Calculated properties

[PBE0] m-hafnium(IV) oxide, Sr dopant on a Hf site (Sr_Hf) (remark: the host may rearrange around Sr_Hf(+1); the host may rearrange around Sr_Hf(0)): (+/0) defect level above the top of the valence band = 0.97 eV
[r2SCAN] Y2Co2Te (P63/mmc): logarithmic volume derivative of the magnetic moment = 0.82, bulk modulus of elasticity = 81.8 GPa
[r2SCAN+rVV10 shifted to the HSE06 gap] MgPuBr6 (P-31m): long-wavelength refractive index = 1.95, high-frequency dielectric constant ε_∞ = 3.81, refractive index at a wavelength of 589 nm = 2.13, birefringence in the long-wavelength limit = 0.144, optical birefringence at 589 nm = 0.371, threshold energy for direct absorption of 1 per micrometer = 2.10 eV
[r2SCAN] RbC2N7O6 (P-1): Frohlich constant for electrons = 16.7, Fröhlich polaron coupling constant for holes = 21.3, mean energy of the longitudinal polar phonons = 18 meV
[HSE06] Mg2CdSe3 (Cc), interstitial Mg (remark: further charges may be stable): (2+/+) defect level above the top of the valence band = 2.69 eV, (2+/+) defect level below the bottom of the conduction band = 0.19 eV, (+/0) defect level above the top of the valence band = 2.84 eV, (+/0) defect level below the bottom of the conduction band = 0.05 eV
[r2SCAN] CsCl-type RhZn, neutral Zn vacancy (V_Zn), under zinc-rich conditions (remark: ends as Rh on Zn's site beside a vacancy of Rh): ΔE_f = 2.61 eV
[r2SCAN] Ca2GaNbO6 (C2/m) (remark: without LO-TO splitting): highest Γ-point phonon frequency = 827 cm⁻¹
[r2SCAN] ScZrMnCo3 (R3m): ħω_p = 3.30 eV, rms electron group velocity at E_F = 3.02 ×10⁵ m/s, ρ_0λ product = 15.2 ×10⁻¹⁶ Ω m², smallest principal plasma frequency = 3.29 eV, plasma frequency along the direction where it is highest = 3.31 eV, ρλ product along the best axis = 15.1 ×10⁻¹⁶ Ω m²